PBEsol+DMFT gives Al<sub>2</sub>Co<sub>2</sub>Ni<sub>2</sub>CuAg (Cmmm, orthorhombic) an electronic heat capacity coefficient γ of 36.136 mJ/(mol K²).
ab initio molecular dynamics (r²SCAN, at a learned potential's melting point) predicts that orthorhombic NiSi (Pnma, orthorhombic) has a heat of fusion by ab initio dynamics of 44.4 kJ/mol, a change of volume on melting of 3.7 %, a volume of the crystal at the calculated melting point, by ab initio dynamics of 12.51 Å³ per atom, a density of the melt at the calculated melting point, by ab initio dynamics of 5.55 g/cm³, a mean diffusion coefficient of the melt's atoms at the calculated melting point, by ab initio dynamics of 1.4 10⁻⁵ cm²/s and a density of states at the Fermi level of the melt at the calculated melting point, by ab initio dynamics of 0.41 per eV and atom.
r²SCAN gives ZrSn<sub>2</sub>SiO<sub>8</sub> (Cmm2, orthorhombic) a lowest optical phonon at the zone centre (negative if imaginary) of 109.6 cm⁻¹, a mean linear thermal expansion coefficient at 300 K of 3.476 10⁻⁶/K, a mean Grüneisen parameter at 300 K of 0.890, a heat capacity at constant pressure at 300 K of 214.4 J/(mol K) and an entropy at 298.15 K of 186.6 J/(mol K).
r²SCAN gives Ca7CuPt2O12 (C2) an isochoric heat capacity (50 K) of 62 J/(mol K), an isochoric heat capacity (100 K) of 191 J/(mol K), an isochoric heat capacity (200 K) of 363 J/(mol K), an isochoric heat capacity (298 K) of 442 J/(mol K), an isochoric heat capacity (600 K) of 517 J/(mol K) and an isochoric heat capacity (1000 K) of 537 J/(mol K).
r²SCAN predicts that Y<sub>3</sub>CuZn (Cmcm, orthorhombic) has an energy above hull of 38 meV/atom, a cohesive energy of 3.77 eV/atom, a states at Fermi level of 0.72 per eV per atom, an unenhanced Sommerfeld coefficient of 8.45 mJ/(mol K²) and a density of 5.45 g/cm³.
r²SCAN predicts that melt-quenched amorphous Ni<sub>7</sub>Pd<sub>3</sub> (remark: a learned potential made the glass; some cells are partly ordered) has a vibrational entropy at 300 K of 3.99 k_B per atom and a zero-point energy of 32.4 meV/atom.
r²SCAN predicts that ScAgZnGa (F-43m, cubic) has an energy above hull of 149 meV/atom, a cohesive energy of 3.12 eV/atom, a states at Fermi level of 0.37 per eV per atom, an unenhanced Sommerfeld coefficient of 3.48 mJ/(mol K²) and a density of 7.08 g/cm³.
PBEsol+DMFT predicts that FeZn<sub>2</sub> (Cmcm, orthorhombic) has an electronic heat capacity coefficient γ of 43.17 mJ/(mol K²).